First-principles data

When ordered Ba0.5Sr1.5Ge (Pmc2_1) is calculated with r²SCAN, the electron Frohlich coupling is 0.510, the electron polaron binding is 8.2 meV, the electron polaron mass is 0.21 m_e, the hole Frohlich coupling is 0.684, the hole polaron binding is 11 meV and the hole polaron mass is 0.31 m_e.

We ran r2SCAN+rVV10 and r2SCAN on BiMg2CaP (P3m1) and found that its electron Frohlich coupling is 0.781, its electron polaron binding is 26 meV, its electron polaron mass is 0.49 m_e, its hole Frohlich coupling is 0.652, its hole polaron binding is 22 meV and its hole polaron mass is 0.47 m_e.

We ran r²SCAN on BaNbO2(AsO4) (P21/c) and found that its electron Frohlich coupling is 10.5, its hole Frohlich coupling is 7.41 and its mean longitudinal polar phonon is 52 meV.

We ran r2SCAN+rVV10 and r2SCAN on ZrSeS (P3m1) and found that its electron Frohlich coupling is 1.34, its electron polaron binding is 42 meV, its electron polaron mass is 0.87 m_e, its hole Frohlich coupling is 1.06, its hole polaron binding is 33 meV and its hole polaron mass is 0.53 m_e.

When alpha-Y2NCl3 is calculated with r²SCAN, the electron Frohlich coupling is 3.37, the electron polaron binding is 147 meV, the electron polaron mass is 2.6 m_e and the mean longitudinal polar phonon is 42 meV.

When TmTaO4 (P2/c) is calculated with r²SCAN, the electron Frohlich coupling is 3.47, the electron polaron binding is 256 meV, the electron polaron mass is 4.5 m_e, the hole Frohlich coupling is 3.68, the hole polaron binding is 271 meV and the hole polaron mass is 5.6 m_e.

We ran r²SCAN on TaMgBaN3 (Cmcm) and found that its electron Frohlich coupling is 1.32, its electron polaron binding is 80 meV, its electron polaron mass is 0.62 m_e and its mean longitudinal polar phonon is 61 meV.

When NdLiGeO4 (Pbcn) is calculated with r²SCAN, the electron Frohlich coupling is 2.08, the electron polaron binding is 132 meV, the electron polaron mass is 0.71 m_e, the hole Frohlich coupling is 6.22 and the mean longitudinal polar phonon is 62 meV.

When In2TeS4 (I4/m) is calculated with r2SCAN+rVV10 and r2SCAN, the electron Frohlich coupling is 0.871, the electron polaron binding is 28 meV, the electron polaron mass is 0.35 m_e and the mean longitudinal polar phonon is 32 meV.

When Au3BiO6 (C2/m) is calculated with r²SCAN, the electron Frohlich coupling is 2.01, the electron polaron binding is 42 meV, the electron polaron mass is 1.3 m_e, the hole Frohlich coupling is 2.95, the hole polaron binding is 60 meV and the hole polaron mass is 2.8 m_e.

We ran r2SCAN+rVV10 and r2SCAN on LuOBr (P4/nmm) and found that its electron Frohlich coupling is 2.93, its electron polaron binding is 91 meV, its electron polaron mass is 1.1 m_e, its hole Frohlich coupling is 4.65, its hole polaron binding is 151 meV and its mean longitudinal polar phonon is 30 meV.

When ordered Rb0.5Li0.5NH2 (Pnma) is calculated with r2SCAN+rVV10 and r2SCAN, the electron Frohlich coupling is 3.12, the electron polaron binding is 131 meV, the electron polaron mass is 0.93 m_e, the hole Frohlich coupling is 7.79 and the mean longitudinal polar phonon is 40 meV.